Calculated properties

crystal, space group, functional, density of states within about 0.2 eV of the Fermi level [states/eV per atom]
La2PtGe3, Imm2, BLYP, 0.460